| crystal | space group | functional | remark | θCW [K] | measured |
|---|---|---|---|---|---|
| monoclinic RbMnTiCl6 | C2/c | r2SCAN+U+rVV10 | - | 1.9 | - |
| tetragonal Y3Mg4Ag | P4/mmm | r2SCAN | - | 61 | - |
| cubic BaLaCrTiO6 | F-43m | r2SCAN+U | - | -128 | - |
| MgFeV(P2O7)2 | P1 | r2SCAN+U | - | -11 | - |
| La6In2Sb | P-62m | r2SCAN | - | 629 | - |
| NaMnBrCl2 | Cmcm | r2SCAN+U | - | -24 | - |
| Na3MnCr3O8 | R-3m | r2SCAN+U | - | -30 | - |
| SrMnGa2Ge | P4/mmm | r2SCAN | - | -853 | - |
| monoclinic K7Fe5S10 | C2/c | r2SCAN | - | -645 | - |
| LaCoP | I41md | r2SCAN | - | 395 | - |
| trigonal CsMnIO6 | P312 | r2SCAN | - | -21 | - |
| VNiRhPd | I-4m2 | r2SCAN | - | 151 | - |
| monoclinic Mn4Nb2O9 | Cc | r2SCAN | - | -299 | Mn4Nb2O9 (P-3c1): Curie-Weiss temperature = -250 K (magnetic susceptibility) |
| RbPbCrCl6 | P312 | r2SCAN+U+rVV10 | - | -5.3 | - |
| FeIn2Te4 | I-42m | r2SCAN+rVV10 | - | -110 | - |
| orthorhombic NH4FeMo2O8 | Pnma | r2SCAN+U | - | -15 | - |
| hexagonal FeBO3 (iron(III) borate) | P63/mmc | r2SCAN+U | - | -173 | - |
| monoclinic GdWO4Cl | C2/m | r2SCAN | - | -0.42 | - |
| rhombohedral FrGdSe2 | R-3m | r2SCAN+rVV10 | - | -11 | - |
| Ti4Co7Ge6 | Im-3m | r2SCAN | - | -365 | - |
| hexagonal V5P3 | P63/mcm | r2SCAN | - | -96 | - |
| monoclinic Ba2GdPaO6 | C2/m | r2SCAN | - | -0.99 | - |
| tetragonal LaFe2GeP | I4mm | r2SCAN | - | -658 | - |
| tetragonal CoFeAlO4 | P4122 | r2SCAN | - | -335 | - |
| orthorhombic NiRuIr4 | Pmmm | r2SCAN | - | 24 | - |
| orthorhombic RbOsCl2F6 | Pmmn | r2SCAN+rVV10 | - | -6.0 | - |
| monoclinic Al2TiBr8 | C2/c | r2SCAN+U+rVV10 | - | -4.6 | - |
| monoclinic Ca7CuPt2O12 | C2 | r2SCAN | - | -3.0 | - |
| Ba2MgV2Si4O14 | P1 | r2SCAN+U | - | 172 | - |
| orthorhombic Ag2V3TeS6 | Amm2 | r2SCAN | With all its spins parallel, the crystal lies 10 meV per spin above this order in r2SCAN, which is far less than in the model. So its spins don't follow the model, and none of these values can be relied on | -185 | - |
| tetragonal LiCoInF6 | P42nm | r2SCAN+U | - | -0.94 | - |
| monoclinic C16H8MnN10O4 | P21/c | r2SCAN+rVV10 | - | -0.78 | - |